We ran r2SCAN+U+rVV10 on Fe2Sb2O(CO2)2F14 (space group P1, triclinic) and found that its unit cell volume (Z = 1) is 351.8 Å³.
We ran PET-MAD-S 1.6+D3(BJ) (machine-learned potential) on LiCaAlF6 (LiCAF) and found that its unit cell volume is 206.2 Å³ and its number of atoms in the cell is 18.
When AlB2-type MgB2 (space group P6/mmm) is calculated with DFT (PBE), the unit cell volume (Z = 1) is 28.86 Å³.
We ran r2SCAN meta-GGA on Al7AsSb6 (space group I-4m2, tetragonal) and found that its cell volume (Z = 2) is 799.0 Å³.
We ran DFT (PBE) on CeO2 (cerium oxide) (space group P4_2/mnm, tetragonal) and found that its unit cell volume is 96.13 Å³ and its number of atoms in the cell is 6.
When intermetallic Be4IrGa (space group F-43m, cubic) is calculated with AM05, the unit-cell volume (24 atoms) is 226.3 Å³.
When intermetallic ScPtNiZn (space group F222, orthorhombic) is calculated with r2SCAN+rVV10, the cell volume V (Z = 4) is 230.9 Å³.
We ran r2SCAN meta-GGA on AgZn2BO4 (space group I-42m, tetragonal) and found that its unit cell volume is 166.1 Å³, its number of atoms in the cell is 16 and its volume per atom is 10.38 Å³.
When SmNiSn (space group Pnma) is calculated with r2SCAN meta-GGA, the conventional cell volume (12 atoms) is 252.8 Å³.
When BaCu3Si (barium copper silicide) (space group P4/nmm, tetragonal) is calculated with r2SCAN meta-GGA, the unit cell volume (Z = 2) is 189.7 Å³.
We ran MACE-MPA-0 (machine-learned potential) on Y6SnSiC2 (space group Fm-3m, cubic) and found that its unit cell volume is 914.6 Å³ and its number of atoms in the cell is 40.
We ran HSEsol on YHfNb2Ge2 (yttrium hafnium niobium germanide) (space group P4mm, tetragonal) and found that its unit-cell volume (Z = 1) is 114.7 Å³ and its volume per atom is 19.12 Å³.
When Li2BaMg2Te4 (space group C2/m) is calculated with HSEsol, the unit cell volume is 564.1 Å³, the number of formula units Z is 2 and the volume per atom is 31.34 Å³.
We ran DFT (PBEsol) on Ba2SrZn (space group P4mm) and found that its cell volume V is 170.4 Å³ and its number of formula units Z is 1.
When Hg4Zn4S7Se (space group P3m1, trigonal) is calculated with DFT (PBE), the cell volume V is 381.4 Å³ and the number of formula units Z is 1.
We ran r2SCAN meta-GGA on ZnNiAl4O8 (zinc nickel aluminum oxide) (space group R3m, rhombohedral) and found that its volume of the conventional unit cell (hexagonal axes) is 393.1 Å³, its number of formula units Z is 3 and its volume per atom is 9.360 Å³.
When cubic perovskite CaFeO3 is calculated with DFT (PBEsol), the unit-cell volume is 51.86 Å³ and the number of atoms in the cell is 5.
We ran r2SCAN+U+rVV10 on RbCoCl3 (rubidium cobalt chloride) (space group Pm-3m, cubic) and found that its cell volume (Z = 1) is 117.2 Å³ and its volume per atom is 23.44 Å³.
We ran r2SCAN meta-GGA on Sc5Ge3N (space group P6_3/mcm, hexagonal) and found that its unit cell volume is 316.4 Å³ and its number of atoms in the cell is 18.
When In3P2As (space group P3m1, trigonal) is calculated with r2SCAN meta-GGA, the volume of the conventional unit cell is 159.8 Å³ and the number of formula units Z is 1.
We ran r2SCAN meta-GGA on Hf2InN (hafnium indium nitride) (space group P6_3/mmc, hexagonal) and found that its volume of the conventional unit cell is 133.9 Å³ and its number of atoms in the cell is 8.
We ran r2SCAN meta-GGA on Sn3Pb3STe5 (space group Cm, monoclinic) and found that its cell volume V is 791.4 Å³, its number of formula units Z is 2 and its volume per atom is 32.98 Å³.
When 4H-Cu (space group P6_3/mmc, hexagonal) is calculated with HSE06 hybrid DFT, the unit cell volume (4 atoms) is 47.94 Å³.
When In2Al6As6BiSb (space group Cm) is calculated with DFT (PBEsol), the volume of the conventional unit cell (32 atoms) is 832.4 Å³.